Computed values

HSE gives Bi2OS2(001) (P4/nmm) (S termination above Bi, from the bulk band edges) a surface ionization energy of 5.42 eV.
HSE gives B6Ge2O16Sr3(011) (P-1) (O termination above SrO, from the bulk band edges) a surface ionization energy of 7.90 eV.
r²SCAN gives Al3GaP4(100) (P-43m) (Al (out of GaAl) termination above 2 P, from the bulk band edges) a surface ionization energy of 5.58 eV.
r²SCAN predicts that Bi2Li8O10Pd(010) (C2/m) (Bi2Li8O10Pd termination above Bi2Li8O10Pd, from the bulk band edges) has a surface ionization energy of 5.33 eV.
HSE gives Mg2Se4Sn(010) (Pnma) (half a layer of MgSe2 termination above MgSnSe2, from the bulk band edges) a surface ionization energy of 6.12 eV.
r2SCAN+U gives the (100) surface of Sr3FeGaO6 (Cmmm) a surface ionization energy of 4.24 eV.
HSE gives BaFMnSb(101) (P4/nmm) (Ba termination above MnF, from the bulk band edges) a surface ionization energy of 2.88 eV.
HSE predicts that BaCuO7P2(001) (P-1) (CuPO3 termination above O, from the bulk band edges) has a surface ionization energy of 8.56 eV.
r²SCAN gives Al4BaO7(001) (C2/c) (O termination above O and Al2O, from the bulk band edges) a surface ionization energy of 6.03 eV.
r2SCAN+rVV10 predicts that Al2SiTe(110) (I-42d) has a surface ionization energy of 5.15 eV.
r2SCAN+rVV10 gives the (02-21) surface of Te (R-3) (ending in Te over Te and Te, from the bulk band edges) a surface ionization energy of 4.72 eV. When Te (P3121) is measured, the surface ionisation energy is 4.9 eV (photoemission threshold).
r²SCAN predicts that the (100) surface of TiV2O7 (Pa-3) has a surface ionization energy of 8.82 eV.